First-principles data

1. lithium molybdenum oxide (LiMoO$_{2}$) [#12]: DFT (r2SCAN) mean local plus induced spin moment per Mo atom 2.26 μB
2. K2WCl4F2 [C2/m]: r2SCAN+U+rVV10 mean local plus induced spin moment per W atom 2 μB
3. titanium vanadium carbide (TiVC$_{2}$) [#194]: DFT (r2SCAN) mean local plus induced spin moment per V atom 0.62 μB
4. monoclinic AuCrS4 [P2/m, #10]: DFT (r2SCAN) mean local plus induced spin moment per Cr atom 3 μB
5. FeC$_{6}$N$_{2}$H$_{4}$Br$_{2}$ [#26]: r2SCAN+rVV10 mean local plus induced spin moment per Fe atom 4 μB
6. CrGeSbO$_{6}$ [#102]: r2SCAN+U mean local plus induced spin moment per Cr atom 3 μB
7. copper magnesium rhodium oxide (CuMgRhO$_{4}$) [#74]: DFT (r2SCAN) mean local plus induced spin moment per Cu atom 0.77 μB, mean local plus induced spin moment per Rh atom 0.77 μB
8. Ba3RuO6 [P21/c]: DFT (r2SCAN) mean local plus induced spin moment per Ru atom 2 μB